formula, space group, method, result
V₄Ag₅, No. 139, PET-MAD-S 1.6 (machine-learned potential), unit-cell volume 284.7 Å³; number of atoms in the cell 18; volume per atom 15.82 Å³
Ag7Al, Fmmm, SevenNet-0 (machine-learned potential), unit-cell volume 565.6 Å³; number of formula units Z 4
C₁₉H₂₀INO₃, No. 1, r²SCAN+rVV10, unit-cell volume 427.7 Å³; number of atoms in the cell 44
lithium tetrathioantimonate (Li₃SbS₄), No. 215, DFT-LDA, unit-cell volume (Z = 1) 208.9 Å³